Simulation summary

Crystal & Space group & Method & Result \\
\hline
Ca3SnSi2O9 & P21/c & DFT (r2SCAN) & electron Fröhlich coupling constant 2.47; electron polaron binding energy 162 meV; polaron effective mass m*_p (electron) 0.88 m₀; mean energy of the longitudinal polar phonons 63 meV \\
ordered AgBSe1.5S0.5 & C2, no. 5 & DFT (r2SCAN) & electron Fröhlich coupling constant 0.383; electron polaron binding energy 11 meV; polaron effective mass m*_p (electron) 0.32 m₀; mean energy of the longitudinal polar phonons 29 meV \\
La2MgNiO6 & R-3, no. 148 & r2SCAN+U & electron Fröhlich coupling constant 2.36; electron polaron binding energy 128 meV; polaron effective mass m*_p (electron) 2.1 m₀; α_h 3.06; polaron binding energy for holes 170 meV; m* (hole polaron) 4.8 m₀ \\
ordered CdTe0.5Se0.5 & R3m, no. 160 & r2SCAN+rVV10 and r2SCAN & electron Fröhlich coupling constant 0.316; electron polaron binding energy 7.2 meV; polaron effective mass m*_p (electron) 0.093 m₀; α_h 0.762; polaron binding energy for holes 17 meV; m* (hole polaron) 0.61 m₀ \\
beta-B4HgO7 & - & DFT (r2SCAN) & electron Fröhlich coupling constant 2.60; electron polaron binding energy 152 meV; polaron effective mass m*_p (electron) 1.2 m₀; α_h 6.56; mean energy of the longitudinal polar phonons 57 meV \\
NbSe4Tl3 & I-43m, no. 217 & r2SCAN+rVV10 and r2SCAN & electron Fröhlich coupling constant 2.74; electron polaron binding energy 37 meV; polaron effective mass m*_p (electron) 2.1 m₀; α_h 2.18; polaron binding energy for holes 30 meV; m* (hole polaron) 1.1 m₀ \\
As2CaMg2 & P-3m1, no. 164 & DFT (r2SCAN) & electron Fröhlich coupling constant 0.912; electron polaron binding energy 30 meV; polaron effective mass m*_p (electron) 0.50 m₀; α_h 0.784; polaron binding energy for holes 26 meV; m* (hole polaron) 0.40 m₀ \\
PdV2O6 & C2/c & DFT (r2SCAN) & electron Fröhlich coupling constant 1.21; electron polaron binding energy 105 meV; polaron effective mass m*_p (electron) 2.5 m₀; α_h 1.20; polaron binding energy for holes 104 meV; m* (hole polaron) 2.7 m₀ \\
Cl2Li5N & R-3m, no. 166 & DFT (r2SCAN) & electron Fröhlich coupling constant 2.15; electron polaron binding energy 120 meV; polaron effective mass m*_p (electron) 0.72 m₀; α_h 4.40; polaron binding energy for holes 247 meV; mean energy of the longitudinal polar phonons 54 meV \\
SiO2 & Cmc21 & DFT (r2SCAN) & electron Fröhlich coupling constant 1.99; electron polaron binding energy 204 meV; polaron effective mass m*_p (electron) 0.89 m₀; mean energy of the longitudinal polar phonons 100 meV \\
SrCl2·6H2O & P321, no. 150 & r2SCAN+rVV10 and r2SCAN & electron Fröhlich coupling constant 3.43; electron polaron binding energy 158 meV; polaron effective mass m*_p (electron) 0.98 m₀; α_h 9.29; mean energy of the longitudinal polar phonons 44 meV \\
Ba3Cl2O5W & Cmcm, no. 63 & DFT (r2SCAN) & electron Fröhlich coupling constant 9.66; α_h 9.87; mean energy of the longitudinal polar phonons 29 meV \\
LiNa3O7P2 & C222_1, no. 20 & DFT (r2SCAN) & electron Fröhlich coupling constant 3.91; electron polaron binding energy 196 meV; polaron effective mass m*_p (electron) 1.3 m₀; α_h 14.6; mean energy of the longitudinal polar phonons 47 meV \\
Ga2Mg2S3Se2 & P-3m1, no. 164 & r2SCAN+rVV10 and r2SCAN & electron Fröhlich coupling constant 0.648; electron polaron binding energy 25 meV; polaron effective mass m*_p (electron) 0.21 m₀; α_h 2.36; polaron binding energy for holes 96 meV \\
Al4CuInSe8 & C2, no. 5 & DFT (r2SCAN) & electron Fröhlich coupling constant 0.517; electron polaron binding energy 17 meV; polaron effective mass m*_p (electron) 0.25 m₀; mean energy of the longitudinal polar phonons 32 meV \\